Ce3WO6Cl3 in P63/m by r²SCAN+U shifted to the HSE06 gap → direct absorption onset at α = 1 μm⁻¹ 2.94 eV, calculated absorption onset relative to the band gap 0.04 eV, direct absorption onset at α = 10 μm⁻¹ 5.33 eV, optical absorption coefficient for vertical transitions at a wavelength of 589 nm 0.00 per μm, ideal PCE at 0.5 μm absorber thickness (direct transitions only) 4.2 %
Li2GeF6 in P321 by r²SCAN → germanium 4s occupation number per atom 0.5, centre of gravity of the occupied Ge 4s states with respect to the top of the valence band -6.27 eV, germanium 4p occupation number per atom 0.7, centre of gravity of the occupied Ge 4p states with respect to the top of the valence band -3.58 eV, fluorine 2p occupation number per atom 5.6, centre of gravity of the occupied F 2p states with respect to the top of the valence band -1.47 eV
BaPuTi2O6 in #47 by HSE06 → calculated energy gap for one spin direction 4.56 eV
Sn4TeSe2S in #10 by r²SCAN with spin–orbit coupling (remark: The undoped crystal's own electrons and holes change the coefficient by 10 μV/K or more up to 10¹⁹ per cm³ at 300 K, up to 10²⁰ at 600 K and up to 10²⁰ at 900 K, and the second set's often at heavier doping and lower temperature too. Those values, of which some even have their sign reversed, hang on the overlap, and on giving electrons and holes the same relaxation time. r2SCAN can close a real gap. HSE06 gives these bands no gap) → σ/τ in the direction of maximum conductivity at zero doping and T = 300 K 12 ×10¹⁸ per Ω m s, σ/τ in the direction of maximum conductivity at zero doping and T = 600 K 15 ×10¹⁸ per Ω m s, σ/τ in the direction of maximum conductivity at zero doping and T = 900 K 21 ×10¹⁸ per Ω m s, σ_2/τ (undoped, 300 K) 12 ×10¹⁸ per Ω m s, σ_2/τ (undoped, 600 K) 15 ×10¹⁸ per Ω m s, σ_2/τ (undoped, 900 K) 21 ×10¹⁸ per Ω m s
BaCo4Sb2O12 in #87, 300 K by r²SCAN+U → phonon frequency at which cumulative κ_lat reaches 50% of the total 71 cm⁻¹, phonon frequency at which cumulative κ_lat reaches 90% of the total 250 cm⁻¹
orthorhombic Sb2S3 (100) covered by cubic NaCl (100) by r²SCAN+rVV10 → ideal work of separation 0.222 J m-2, smallest cross-interface atomic separation 2.88 angstrom, interface dipole potential step ΔV -0.124 eV
CoTi2Se4 in #12 by r²SCAN → largest atomic magnetic moment 1.84 μ_B, saturation magnetic polarisation J_s 0.00 T, absolute spin polarisation at the Fermi level 0.00 %, energy change from FM to the most stable non-FM ordering -8 meV per magnetic atom
MgLaPd2Al(100) in #129, 6.4 Å thin film by r²SCAN → surface energy 1.13 J m-2